Simulation summary

Task: estimate the r2SCAN with spin–orbit coupling result for electrons in Cd4OF6 (space group P42/nmc).
Answer: (S²σ/τ)_max at T = 300 K 2.5 ×10¹⁰ W/(m K² s), (S²σ/τ)_max at T = 600 K 7.0 ×10¹⁰ W/(m K² s) and (S²σ/τ)_max at T = 900 K 13 ×10¹⁰ W/(m K² s)